Simulation summary

rhombohedral Bi2RuKO6 in #146, (0001) in-plane biaxial strain of -1.2%
functional: r2SCAN meta-GGA
electronic DOS in a window of about ±0.2 eV centered on the Fermi energy: 0.237 states/eV per atom
spin polarization near the Fermi level: -53.43 %
highest spin moment of any atom: 1.869 μ_B

VW2 in I4/mmm, +4.5% shear strain between [001] and [110]
functional: rev-vdW-DF2
electronic DOS in a window of about ±0.2 eV centered on the Fermi energy: 0.466 states/eV per atom
average Fermi velocity: 6.748 10⁵ m/s
ΔE vs. the undeformed cell: 9.567 meV/atom
stress in shear: 4.439 GPa

tetragonal AlAu in #140, (110) facet, 12.3 Å thick film
functional: MVS
remark: doubtful
electronic DOS in a window of about ±0.2 eV centered on the Fermi energy: 0.279 states/eV per atom

rhombohedral GaHg3La4 in #166
functional: vdW-DF3-opt2
electronic DOS in a window of about ±0.2 eV centered on the Fermi energy: 1.389 states/eV per atom